{"compound": "Ba2CoSi2O7", "space_group": "No. 113", "system": "evaluated at temperature T = 600 K", "method": "r2SCAN+U", "cutoff frequency for 50% of the phonon heat transport in 100 nm grains [cm-1]": 48, "cutoff frequency for 90% of the phonon heat transport in 100 nm grains [cm-1]": 254}